Within r2SCAN+rVV10, CsYbCoS3 (Cmcm) is found to have a density of 4.96 g/cm^3. KCaH3 (No. 62) was studied in r²SCAN, where its principal component of the electric field gradient at the potassium site equals -0.72 ×10²¹ V/m², its EFG asymmetry parameter η at the K site equals 0.84, its K NQCC (absolute value) equals 1.04 MHz, its highest NQR transition frequency for K equals 0.580 MHz, its principal component of the electric field gradient at the calcium site equals 0.138 ×10²¹ V/m² and its EFG asymmetry parameter η at the Ca site equals 0.58.